DFT results

| formula | space group | method | result |
|---|---|---|---|
| Ce3MnC3 | Cmcm | r²SCAN | volume of the conventional unit cell (28 atoms) 465.9 Å³ |
| MoPt₃ | P6₃/mmc, no. 194 | vdW-DF-C09 | volume of the unit cell 120.3 Å³; number of formula units Z 2 |
| B2P3 | Cmc21 | r2SCAN+rVV10 | volume of the conventional unit cell (40 atoms) 532.0 Å³; volume per atom 13.30 Å³ |
| lithium metaarsenate (LiAsO₃) | R3c, no. 161 | r²SCAN | unit cell volume (hexagonal axes) 255.3 Å³; number of formula units Z 6 |